Computed values

| formula | symmetry | case | method | AMSET-predicted Seebeck coefficient α at 600 K for 10¹⁹ cm⁻³ electron doping [μV/K] | (S²σ)_max (n-type, T = 600 K, AMSET) [μW/(cm K²)] | maximum n-type power factor along the best axis at 600 K (AMSET) [μW/(cm K²)] | n-type power factor anisotropy at 600 K (AMSET, best-axis peak over worst-axis value at the same doping) |
|---|---|---|---|---|---|---|---|
| KSnSb | No. 186 | temperature: 600, bands: hse06, carriers: electrons, doping: 19 | AMSET without the carriers' screening of phonons (r2SCAN's bands fitted to HSE06's, with spin-orbit coupling) | -380 | 44.7 | 54.1 | 2.1 |